First-principles data

Task: estimate the DFT (PBEsol) result for BaGdS2 [C2/m].
Answer: unit cell volume (8 atoms) 203.6 Å³

Task: estimate the hybrid DFT (HSE06) result for Bi2O3 [Pccn].
Answer: conventional cell volume (20 atoms) 384.0 Å³ and volume per atom 19.20 Å³

Task: estimate the hybrid DFT (HSE06) result for Cd4S3Te [Cm].
Answer: cell volume V (16 atoms) 444.0 Å³ and volume per atom 27.75 Å³

Task: estimate the WC result for Ba2HgO3 [R-3m].
Answer: conventional cell volume (hexagonal axes, Z = 3) 398.8 Å³